Computed values

Formula & Space group & Functional & Result \\
\hline
RhPrGe$_3$ & I4mm & r2SCAN & conventional cell volume (Z = 2) 196.1 Å³ \\
KHI$_2$ & I4/mcm & vdW-DF3-opt1 & conventional cell volume (Z = 4) 516.3 Å³ \\
rock-salt ScS & Fm-3m & r2SCAN & conventional cell volume 141.4 Å³; number of formula units Z 4 \\
InGaAl4N6 & P3m1 & PET-MAD-S 1.6 (machine-learned potential) & conventional cell volume (Z = 1) 136.7 Å³ \\
Mo$_2$WNbS$_8$ & Cm & PBE+D3(BJ) & conventional cell volume (24 atoms) 416.3 Å³; volume per atom 17.35 Å³ \\
AlGa$_2$P$_2$Sb & P3m1 & PBE & conventional cell volume 143.2 Å³; number of formula units Z 1; volume per atom 23.86 Å³ \\
ZnSc2GeO6 & P-3m1 & r2SCAN+D3(BJ) & conventional cell volume (10 atoms) 117.5 Å³ \\
ThC & P-3m1 & r2SCAN & conventional cell volume (Z = 5) 190.8 Å³; volume per atom 19.08 Å³ \\